compound	symmetry	case	lab value	theory	remark	result
cubic CrUBa2O6	Fm-3m, No. 225	-	-	HSE	doubtful: it includes the strain energy of another functional's geometry	energy of formation -3.19 eV per atom
MgZn2S3	Imm2	Fe on Mg's site	-	r²SCAN with HSE06 band edges	-	emission width at 300 K (electron capture at charge +1) 0.32 eV
rhombohedral PtZnSr3O6	R-3c, No. 167	antisite zinc on the strontium sublattice (Zn_{Sr})	-	r²SCAN with HSE06 band edges	further charges may be stable	unpaired electrons (charge +1) 1; unpaired electrons (charge 0) 0.00
monoclinic BiTl4Cl7	C2/m, No. 12	-	-	r²SCAN shifted to the HSE06 gap + spin-orbit coupling	-	refractive index at long wavelengths 2.20; electronic permittivity 4.82; refractive index at 589 nm 2.49; birefringence at long wavelengths 0.150; birefringence at 589 nm 0.548; onset of direct absorption at 1 per μm 2.14 eV
CsBaBr3	R-3c	-	-	r²SCAN+rVV10	-	mean electron mass 0.42 electron masses
monoclinic BeAgCsF4	P21/m, No. 11	-	-	r²SCAN	-	energy of formation -2.75 eV per atom
monoclinic MnZnLa2O6	C2/m, No. 12	-	-	r²SCAN + spin-orbit coupling	-	magnetic anisotropy constant 0.035 MJ/m³; magnetic anisotropy energy 0.025 meV per magnetic atom
tetragonal SnMgCu2S4	I-42m, No. 121	vacant copper site (Va_{Cu})	-	HSE	-	transition level above valence band (0/-1) 0.11 eV; transition level below conduction band (0/-1) 1.37 eV
C8H8Br2CoN4	I4122	-	-	r²SCAN+rVV10	-	shear modulus 10.6 GPa; Young's modulus 27.5 GPa; Poisson ratio 0.29; density 2.30 g/cm³; hydrostatic bulk modulus 19.4 GPa; universal anisotropy index 0.73
monoclinic Pb2KBr5	P21/c, No. 14	-	density = 5.619 g/cm³ (monoclinic)	r²SCAN+rVV10	-	energy above hull 0.0 meV/atom; cohesive energy 3.13 eV/atom; density 5.68 g/cm³; formation energy with spin-orbit coupling -1.234 eV/atom
triclinic Ir2Rh3Ni2	P-1, No. 2	-	-	r²SCAN	-	log moment slope with log volume 11.1; hydrostatic bulk modulus 267 GPa
tetragonal NdSF	P4/nmm, No. 129	-	density = 6.23 g/cm³ (tetragonal PbFCl type, X-ray density)	r²SCAN	4f levels left out	energy above hull 0.0 meV/atom; density 6.01 g/cm³
monoclinic Au2Co2Se5	P21/m, No. 11	-	-	r²SCAN+rVV10	-	theoretical band gap 0.00 eV
tetragonal In4Sc5Y	P4/mmm, No. 123	-	-	r²SCAN	With all its spins parallel, the crystal lies 10 meV per spin above this order in r2SCAN, which is far less than in the model. So its spins don't follow the model, and none of these values can be relied on	Curie Weiss temperature 14 K
monoclinic LaCsP4O12	P21, No. 4	-	-	GGA-PBE	-	energy of formation -2.46 eV per atom
trigonal Al2ZnPt2(01-11) surface	P-3m1, No. 164	top layer Al, then Pt	-	r²SCAN	-	surface energy 1.27 J/m²
rhombohedral NH4Be2BO3F2	R3, No. 146	negative charge carriers (e⁻)	-	HSE06 + spin-orbit coupling	-	Seebeck coefficient at 300 K (doping 1e+18 per cm³) -423 μV/K; Seebeck coefficient at 300 K (doping 1e+19 per cm³) -231 μV/K; Seebeck coefficient at 300 K (doping 1e+20 per cm³) -78 μV/K
VPd7	I4/mmm	-	-	GFN1-xTB (tight binding)	-	shear modulus (Hill average) 29.81 GPa; Young's modulus (Hill average) 83.67 GPa; elastic constant C11 163.2 GPa; elastic constant C12 137.5 GPa; elastic constant C13 134.2 GPa; elastic constant C33 162.6 GPa
triclinic Mg16Ge7Si8CN32	P1, No. 1	-	-	r²SCANh	-	density 3.75 g/cm³
cubic Ga6RuLa2	Fm-3m, No. 225	Ru-99 Moessbauer spectrometry	-	r²SCAN	-	isomer shift against Ru metal (Ru) -0.54 mm/s; quadrupole coupling (Ru) 0.00 mm/s
tetragonal Sn3CuPd4Sr2	P-4m2, No. 115	-	-	r²SCAN	-	colour CIELAB (L*) 79; colour CIELAB (a*) 6; colour CIELAB (b*) 7; colour CIELAB (C*) 9
tetragonal AlCu4Ca2Si3	P-4m2, No. 115	-	-	r²SCAN	-	mean Bader basin volume (Ca) 13.0 Å³; mean Bader basin volume (Cu) 17.2 Å³; mean Bader basin volume (Al) 9.6 Å³; mean Bader basin volume (Si) 19.4 Å³
monoclinic Cu2AgF6	C2/m, No. 12	-	-	r²SCAN	-	mean phonon frequency 238 cm-1; Debye temperature of the mean phonon frequency 456 K; widest phonon gap 0 cm-1; zero point energy 44.2 meV/atom; isochoric specific heat at 298 K 0.565 J/(g K)
trigonal MoGd2Ra3O9	P-3m1, No. 164	-	-	r²SCAN	-	energy of formation -3.07 eV per atom
triclinic C11H16Cl2N2OPdS	P-1, No. 2	-	-	r²SCAN+rVV10	-	hole mass (at 7° from [011]) 9.4 m_e; hole mass (at 12° from [01−1]) 22 m_e; hole mass (at 12° from the normal to the bc plane) 41 m_e
tetragonal Ir5FeW4	P4/mmm, No. 123	-	-	r²SCAN	-	states at the Fermi level per eV per atom of its element (W 5d) 0.46; states at the Fermi level per eV per atom of its element (Fe 3d) 0.61; states at the Fermi level per eV per atom of its element (Ir 5d) 0.31
V4SnSiC2	P-6m2	-	-	r²SCAN	-	magnetisation 0.077 T; spin polarisation at Fermi level 28 %
MnTi2S4	C2/m	-	-	HSE	-	theoretical least direct gap 1.00 eV
LiBaBi	P63/mmc	-	-	r²SCAN+rVV10 shifted to the HSE06 gap	-	refractive index at 589 nm (across c) 4.23; refractive index at 589 nm (along c) 3.96
monoclinic TaBaTlSe4	P21/m, No. 11	-	-	r²SCAN+rVV10	-	electrons per atom (filled shells, Tl 6s) 2.0; band centre from the valence band top (filled shells, Tl 6s) -3.99 eV; electrons per atom (filled shells, Tl 6p) 0.9; electrons per atom (filled shells, Ba 5p) 6.0; band centre from the valence band top (filled shells, Ba 5p) -12.34 eV; electrons per atom (filled shells, Ta 5d) 3.7
tetragonal Bi3CaO4Br3	I4mm, No. 107	-	-	r²SCAN+rVV10	-	volume 19.9 Å³ per atom
triclinic Sb2S7	P-1, No. 2	-	-	rev-vdW-DF2	-	volume 25.8 Å³ per atom